First-principles data

r2SCAN meta-GGA run on AgYS2 (R3m) finished: volume of the conventional unit cell (hexagonal axes, Z = 3) = 283.9 Å³
SevenNet-l3i5 (machine-learned potential) run on Sc6In2CN (Fm-3m) finished: volume of the conventional unit cell (40 atoms) = 736.0 Å³
revTPSS run on ZrAlC2 (P4/mmm) finished: volume of the conventional unit cell (Z = 1) = 46.67 Å³
r2SCAN meta-GGA run on AuAg2In (Pmmm) finished: volume of the conventional unit cell (Z = 1) = 73.48 Å³
r2SCAN+D3(BJ) run on 2H-tin disulfide (P-3m1) finished: volume of the conventional unit cell (3 atoms) = 68.90 Å³
r2SCAN meta-GGA run on Sc6Si (P63/mmc) finished: volume of the conventional unit cell = 651.6 Å³, number of formula units Z = 4, volume per atom = 23.27 Å³
r2SCAN meta-GGA run on K2PdSe2 (Immm) finished: volume of the conventional unit cell = 271.1 Å³, number of atoms in the cell = 10
r2SCAN meta-GGA run on BaRu2Ga9 (P6/mmm) finished: volume of the conventional unit cell = 227.5 Å³, number of atoms in the cell = 12
optB88-vdW run on Ti2CTe2 (Fmmm) finished: volume of the conventional unit cell (20 atoms) = 466.0 Å³
r2SCAN meta-GGA run on hawleyite (cadmium sulfide) finished: volume of the conventional unit cell (Z = 4) = 204.1 Å³
SevenNet-0 (machine-learned potential) run on AgAl3 (Cmcm) finished: volume of the conventional unit cell = 267.4 Å³, number of formula units Z = 4
DFT (PBEsol) run on MgZn2-type HfMn2 finished: volume of the conventional unit cell = 162.5 Å³, number of atoms in the cell = 12
DFT (PBEsol) run on Pt4SeS3 (I-42m) finished: volume of the conventional unit cell = 304.5 Å³, number of formula units Z = 2, volume per atom = 19.03 Å³
r2SCAN+rVV10 run on KLuSnO4 (Pmc21) finished: volume of the conventional unit cell (28 atoms) = 377.4 Å³
r2SCAN+D3(BJ) run on TaSn (Cmmm) finished: volume of the conventional unit cell = 273.0 Å³, number of atoms in the cell = 12
PET-OMat-S (machine-learned potential) run on LaCoNb2O7Br (P4/mmm) finished: volume of the conventional unit cell (Z = 1) = 185.9 Å³
HSE06+D3 run on Mn16O48BrCl15 (Pm) finished: volume of the conventional unit cell = 1421 Å³, number of atoms in the cell = 80
r2SCAN meta-GGA run on MgCdHgSe3 (Cm) finished: volume of the conventional unit cell = 338.2 Å³, number of formula units Z = 2
PET-MAD-S 1.6 (machine-learned potential) run on Sc6Cu5Zn (Cmmm) finished: volume of the conventional unit cell = 414.8 Å³, number of formula units Z = 2
HSE06 hybrid DFT run on La2CdO4 (Fd-3m) finished: volume of the conventional unit cell = 1014 Å³, number of atoms in the cell = 56
r2SCAN meta-GGA run on Tl2Ca3Cl8 (C2/m) finished: volume of the conventional unit cell (Z = 2) = 844.5 Å³, volume per atom = 32.48 Å³
r2SCAN meta-GGA run on LaInS3 (Pnma) finished: volume of the conventional unit cell = 444.0 Å³, number of atoms in the cell = 20
DFT-LDA run on La2YAlO6 (R-3) finished: volume of the conventional unit cell (hexagonal axes) = 376.5 Å³, number of atoms in the cell = 30, volume per atom = 12.55 Å³
r2SCAN meta-GGA run on HfAl2Ta6C6 (Immm) finished: volume of the conventional unit cell (Z = 2) = 384.5 Å³